| compound | space group | theory | result |
|---|---|---|---|
| wurtzite InSb | - | PBE | volume of the conventional unit cell (Z = 2) 145.6 Å³ |
| Pb2Bi2Te5 | P-3m1 | rev-vdW-DF2 | volume of the conventional unit cell 616.4 Å³; number of formula units Z 2 |